According to r2SCAN meta-GGA, Na3Ta2NbN6 [C2/m] has a cell volume V of 285.4 Å³ and a number of atoms in the cell of 24.